- La4As3Se (Cmmm), element: Se: r2SCAN, harmonic, at constant volume Cv (r2SCAN, harmonic, T = 298 K) 193.6 J/(mol K)